Computed values

With r2SCAN+rVV10, we obtain for orthorhombic Al1 Ba2 La1 Te5 in Cmc2₁, orthorhombic a stiffness coefficient c11 of 67.4 GPa, a stiffness coefficient c12 of 19.3 GPa, a stiffness coefficient c13 of 26.2 GPa, a stiffness coefficient c22 of 41.4 GPa, a stiffness coefficient c23 of 22.3 GPa and a stiffness coefficient c33 of 43.6 GPa.
Calculations on a F substitutional on O in mazorite (Ba₃(PO₄)₂) (Wyckoff position 6c at (0, 0, 0.33)) with HSE yield a charge-state transition level (+/−) referenced to the VBM of 4.76 eV and a charge-state transition level (+/−) under the CBM of 2.24 eV.
Calculations on Sc9Ni3PtAu5 in Cm (close pair) with optB88-vdW (remark: doubtful: the cells may differ in a second way, such as a distortion that only some of them made, so their differences needn't come from the stated change) yield a DOS within ~0.4 eV of E_F of 0.743 states/eV per atom.
Calculations on orthorhombic B4 Ta3 in Immm, orthorhombic with r²SCAN (remark: without LO-TO splitting) yield an ω_max(Γ) of 775 1/cm.
Calculations on monoclinic Ca1 I4 Sr1 in P2/m, monoclinic with r2SCAN+rVV10 shifted to the HSE06 gap yield an E_onset (direct absorption, α = 1/μm) of 5.23 eV, a calculated onset energy in excess of the band gap E_g of 0.73 eV, an E_onset (direct absorption, α = 10/μm) of 5.42 eV, an optical absorption coefficient for vertical transitions at a wavelength of 589 nm of 0.00 per μm and a photovoltaic efficiency limit of a 0.5 μm film from direct optical transitions of 0.0 %.
With r2SCAN with HSE06 band edges, we obtain for a Na antisite on the Ta site in rhombohedral Ba3 Na1 O6 Ta1 in R3̄c, rhombohedral a ZPL of the conduction-band-to-defect transition (initial charge state -3) of 2.78 eV, a reorganization energy for electron capture by the q = -3 defect of 0.69 eV, an avg. phonon energy (e⁻ capture at q = -3) of 42 meV, a S (Huang–Rhys, lower bound) for e⁻ capture at q = -3 of 16.2, a classical NMP barrier (e⁻ capture, initial charge state -3) of 1.59 eV and a PL band maximum ħω_max for radiative capture of a CBM electron in charge state -3 of 2.09 eV.
With r2SCAN+U+rVV10, we obtain for trigonal Br6 In1 Mn1 Sc1 in P312, trigonal a total magnetic moment per atom of 0.00 Bohr magnetons per atom.
With r²SCAN, we obtain for Sr5Si2Bi in I4/mcm an interstitial electron count per f.u. of 0.33.
Calculations on trigonal Ca1 Li2 O2 in P3̄m1, trigonal with r2SCAN+rVV10 yield a ΔE_f of -2.49 eV/atom.
With r2SCAN shifted to the HSE06 gap, we obtain for monoclinic Cr3 K1 S5 in C2/m, monoclinic a refractive index in the long-wavelength limit of 2.74, a high-frequency dielectric constant of 7.52, a refractive index at a wavelength of 589 nm of 3.11, a static electronic birefringence of 0.159, a birefringence (λ = 589 nm) of 0.245 and an E_onset (direct absorption, α = 1/μm) of 2.48 eV.
Calculations on SrMg2Rh in Cmcm with r2SCAN+SOC yield a mean atomic volume of 24.5 Å³ per atom.
Calculations on Ti4WGa3 in I4/mmm with r²SCAN yield a bulk modulus of 147 GPa.
Calculations on BaHg2Tl2 in P42/mnm with r²SCAN yield an unscreened free-electron (Drude) plasma energy of 2.78 eV, a smallest eigenvalue of the unscreened plasma frequency tensor of 2.44 eV, a first (lowest) plasmon energy of 8.69 eV, a −ε′/ε″ (633 nm) of 0.32, an α_s (opaque sample) of 36 % and a visible light transmittance of a 10 nm film of 20 %.
Calculations on monoclinic C₆H₂KN₃O₇ in P2₁/m, monoclinic with r2SCAN+rVV10 yield a stiffness coefficient c44 of 1.4 GPa, a stiffness coefficient c55 of 18.0 GPa, a stiffness coefficient c66 of 7.6 GPa, a stiffness coefficient c15 of -5.5 GPa, a stiffness coefficient c25 of -2.3 GPa and a stiffness coefficient c35 of -13.6 GPa.
Calculations on an In antisite on the P site in orthorhombic In2 P4 Sr3 in Pnnm, orthorhombic (4g (0.25, 0.83, 0), in the defect's most favourable growth limit) with r2SCAN+rVV10 with HSE06 band edges yield a ΔH_f (E_F = E_VBM + E_g/2) of 1.87 eV.
Calculations on LuMg(100) on top of W₅Si₃(110) with r2SCAN+rVV10 yield an interfacial work of separation of 3.36 J m-2, a smallest cross-interface atomic separation of 2.62 Å and a ΔΦ (LuMg relative to W₅Si₃) of -1.48 eV.